Pd3BiP (Pnma) by r2SCAN -> DOS at EF 0.45 per eV per atom
Y7Rh3 (P63mc) by r2SCAN -> bulk elastic modulus 62 GPa